Simulation summary

tetragonal IrMoGeSi (P4mm) | r²SCAN | volume of the unit cell 55.92 Å³ | number of formula units Z 1
rhombohedral NiSiO6H6 (R3) | r2SCAN+U+rVV10 | conventional cell volume (hexagonal axes, 42 atoms) 284.8 Å³ | volume per atom 6.780 Å³
tetragonal CuHgAs (P4/nmm) | GGA-PBE | conventional cell volume (Z = 2) 114.3 Å³
rhombohedral Cd2SeTe (R3m) | Stillinger-Weber (force field) | conventional cell volume (hexagonal axes) 368.8 Å³ | number of formula units Z 3 | volume per atom 30.73 Å³
triclinic NbTaO2N2 (P-1) | r2SCAN+rVV10 | conventional cell volume (12 atoms) 127.6 Å³
orthorhombic AlCuNiRh (Pmmm) | optPBE-vdW | unit cell volume (4 atoms) 50.76 Å³
L12 scandium trialuminide | GGA-PBE | unit cell volume (4 atoms) 69.18 Å³ | volume per atom 17.30 Å³
tetragonal BePr2Li4SiO8 (P-42m) | r²SCAN | volume of the unit cell (16 atoms) 167.0 Å³
wurtzite-derived Mg2SbN3 (Cmc21) | PET-MAD-S 1.6 (machine-learned potential) | cell volume V (Z = 4) 326.7 Å³ | volume per atom 13.61 Å³
monoclinic Hf3Se4Te2 (C2/m) | r2SCAN+D3(BJ) | conventional cell volume 493.8 Å³ | number of formula units Z 2
orthorhombic aluminum tungstate | r2SCAN+rVV10 | unit cell volume 1027 Å³ | number of formula units Z 4
tetragonal K2RbTeH (P4/mmm) | LDA | conventional cell volume 145.2 Å³ | number of formula units Z 1 | volume per atom 29.04 Å³
rhombohedral PrKS2 (R-3m) | r²SCAN (remark: doubtful: the cell isn't fully relaxed) | volume of the unit cell (hexagonal axes) 336.0 Å³ | number of atoms in the cell 12
cubic ZnY2Se4 (Fd-3m) | GGA-PBE | unit cell volume 1527 Å³ | number of atoms in the cell 56
NaAgY2S4 (Imma) | r²SCAN | unit-cell volume (32 atoms) 705.3 Å³
TiSiO4 (I-4) | GGA-PBEsol | unit cell volume 247.3 Å³ | number of atoms in the cell 12
cubic Ni4TiSc (F-43m) | r2SCAN+rVV10 | cell volume V 304.5 Å³ | number of formula units Z 4
hexagonal AgScSi (P-62m) | r²SCAN | conventional cell volume (9 atoms) 158.8 Å³
ThOSe (P4/nmm) | r²SCAN | unit cell volume 115.3 Å³ | number of formula units Z 2
ZrPd2Bi (P4/mmm) | r²SCAN | volume of the unit cell (Z = 1) 79.24 Å³
monoclinic VTi2HfO8 (Pm) | r²SCAN | unit cell volume (12 atoms) 129.8 Å³ | volume per atom 10.82 Å³
B1 calcium selenide | LDA | cell volume (Z = 4) 195.2 Å³ | volume per atom 24.41 Å³
tetragonal AgRuTi4 (P4/mmm) | r²SCAN | unit cell volume (Z = 1) 97.26 Å³
monoclinic Ta2CuBa3O9 (C2/m) | r2SCAN+U | unit cell volume (30 atoms) 412.5 Å³
orthorhombic SrSbO2Cl (Cmcm) | LDA | unit cell volume (20 atoms) 357.7 Å³
monoclinic Pd5Ta (C2/m) | r²SCAN | unit-cell volume 181.5 Å³ | number of formula units Z 2 | volume per atom 15.12 Å³
SrLaRu2Ge2 (P4mm) | GGA-PBEsol | volume of the conventional unit cell (Z = 1) 132.1 Å³
tetragonal Bi4Ta26NaCs (P4mm) | r2SCAN+rVV10 | volume of the conventional unit cell 655.7 Å³ | number of atoms in the cell 32
PdVF6 (P-1) | r2SCAN+U | conventional cell volume 103.1 Å³ | number of formula units Z 1
rutile-type zirconia | MS-PBEl | cell volume V (6 atoms) 78.29 Å³ | volume per atom 13.05 Å³
Cu4Mg4AsP3 (P-43m) | MACE-MPA-0 (machine-learned potential) | unit cell volume 200.6 Å³ | number of atoms in the cell 12
orthorhombic CuLi4NF2 (Immm) | r²SCAN | unit-cell volume (Z = 2) 188.1 Å³